Simulation summary

tetragonal Na2HCl (space group P4/mmm) by DFT (PBE) (remark: doubtful: the cell and its end members may not have kept one structure) → energy of mixing from NaCl and NaH in the Fm-3m structure 69.34 meV/atom